Computed values

We ran rev-vdW-DF2 on an atomically thin sheet of graphite (carbon) (P63/mmc) (1 layer) and found that its cleavage energy is 0.37 J/m2.
When CsTi2Se2 (I4/mmm) is calculated with r2SCAN, the largest atomic moment is 0.92 μB, the magnetisation is 0.00 T, the size of the spin polarisation at Fermi level is 0.0 % and the lead of parallel spins over the best other order is -20 meV per magnetic atom.
We ran r2SCAN+U on MnGe2F6 (P42/m) and found that its density is 2.71 g/cm³ and its energy above competing phases is 65 meV/atom.
When Li3PbSn2 (P4/mmm) is calculated with r2SCAN, the phonon-limited resistivity at 300 K along the best direction is 9.37 μΩ cm, the ratio of the highest to the lowest resistivity by direction is 2.28, the phonon-limited resistivity at 77 K by Ziman's formula in r2SCAN is 2.39 μΩ cm, the rise of the phonon-limited resistivity with temperature at 300 K in r2SCAN is 0.347 % per K, the Drude lifetime of the electrons at 300 K in r2SCAN is 5.9 fs and the plasma energy in r2SCAN is 8.48 eV.
We ran r2SCAN on Ba4O3(O2) (I4mm) and found that its formation energy is -2.52 eV/atom.
When K2CoPdF6 (P4/mmm) is calculated with r2SCAN linear response, Monte Carlo, the Néel temperature by linear response is 546 K.
When lithium cyanamide (Li2CN2) (I4/mmm) (-1.5% biaxial strain in the (001) plane) is calculated with r2SCAN, the hole mass (harmonic mean over directions) is 1.113 m_e, the energy relative to the unstrained cell is 1.810 meV/atom and the mean in-plane stress, positive in tension is -0.942 GPa.
We ran r2SCAN+rVV10 on cotunnite-type barium iodide and found that its density is 5.19 g/cm³, its energy above competing phases is -304 meV/atom and its cohesive energy is 3.81 eV/atom. Experiment gives BaI2 (Pnma) a density of 5.1 g/cm³ (298 K) and a cohesive energy of 244.8 kcal/mol (298 K).
We ran HSE06 on K2CaGeCl6 (Fm-3m) and found that its theoretical least direct gap is 4.67 eV.
When CsBaPS4 (Pnma) is calculated with HSEsol, the formation energy is -1.38 eV/atom.
We ran PBEsol on MgIn2Te3 (Immm) and found that its volume is 28.2 Å³/atom.
When BaBeSiO4 (R3) is calculated with r2SCAN, the shear modulus is 22.3 GPa and the Young's modulus is 62 GPa.